Nb3Te4 in P63/m / LDA / formation energy -0.50 eV per atom